Computed values

Calculations on BaLa$_{4}$Cr$_{4}$TiO$_{15}$ (C2/c) with r²SCAN+U yield an electrons per atom (filled shells, Ba 5p) of 5.8, a band centre from the valence band top (filled shells, Ba 5p) of -11.10 eV, an electrons per atom (filled shells, La 5d) of 1.1, a band centre from the valence band top (filled shells, La 5d) of -3.56 eV, an electrons per atom (filled shells, La 4f) of 0.2 and a band centre from the valence band top (filled shells, La 4f) of -2.59 eV.
With r²SCAN+U, we obtain for sodium nickel indium chloride (NaNiInCl$_{6}$) (P-31c) a field gradient Vzz (Na) of -0.21 ×10²¹ V/m², a field gradient's asymmetry (Na) of 0.00, a quadrupole coupling size (Na) of 0.517 MHz, a highest NQR line (Na) of 0.258 MHz, a field gradient Vzz (Ni) of 0.12 ×10²¹ V/m² and a field gradient's asymmetry (Ni) of 0.00.
Calculations on Cu$_{3}$TaTe$_{2}$S$_{2}$ (Cmm2) (evaluated at temperature T = 300 K) with r²SCAN yield a frequency below which heat is carried in 100 nm grains (50%) of 44 cm-1 and a frequency below which heat is carried in 100 nm grains (90%) of 68 cm-1.
Calculations on potassium lead iodide (K$_{6}$PbI$_{8}$) (Fm-3m) with r²SCAN+rVV10 yield an electron density of states mass of 1.8 m_e, an effective density of conduction states at 300 K of 6e+19 per cm³, a distance to the next conduction band of 0.34 eV, a hole mass of 3.4 m_e, a hole density of states mass of 7.5 m_e and an effective density of valence states at 300 K of 5.1e+20 per cm³.
Calculations on La4GaTeSe2 (P2/m) with r²SCAN+rVV10 yield an elastic constant (C44) of 51.3 GPa, an elastic constant (C55) of 51.3 GPa, an elastic constant (C66) of 36.0 GPa, an elastic constant (C15) of -21.7 GPa, an elastic constant (C25) of 25.3 GPa and an elastic constant (C35) of 1.9 GPa.
Calculations on mercury selenide (HgSe$_{2}$) (Pa-3) with HSE yield a calculated band gap of 0.14 eV.
With r²SCAN with spin–orbit coupling, we obtain for electrons as charge carriers in In$_{7}$GeIrO$_{8}$ (F-43m) (remark: The undoped crystal's own electrons and holes change the coefficient by 10 μV/K or more up to 10¹⁸ per cm³ at 900 K, and the second set's often at heavier doping and lower temperature too. Those values hang on the gap, and on giving electrons and holes the same relaxation time. r2SCAN usually makes a gap too narrow. HSE06 gives these bands a gap of 1.29 eV) a Seebeck coefficient at 300 K (doping 1e+18 per cm³) of -233 μV/K, a Seebeck coefficient at 300 K (doping 1e+19 per cm³) of -83 μV/K and a Seebeck coefficient at 300 K (doping 1e+20 per cm³) of -26 μV/K.
With r²SCAN with HSE06 band edges, we obtain for an O-on-N antisite in strontium cyanate (SrC$_{2}$O$_{2}$N$_{2}$) (R3c) (18b site (0.04, 0.13, 0.38)) a transition level above valence band (+1/-1) of 3.91 eV and a transition level below conduction band (+1/-1) of 1.47 eV.
With r²SCAN, we obtain for the (001) surface plane of samarium palladium antimonide (SmPdSb$_{2}$) (P4/nmm) a surface energy of 0.78 J/m2.
With r²SCAN, we obtain for rhombohedral barium bismuthate a formation energy of -2.03 eV/atom.
With r²SCAN+U, we obtain for rubidium neptunium bromide (Rb$_{3}$NpBr$_{6}$) (P2$_{1}$/c) a formation energy of -2.01 eV/atom.
With r²SCAN, we obtain for intermetallic VRh$_{6}$Sn (P4/mmm) a net magnetic moment of 0.00 μB/atom.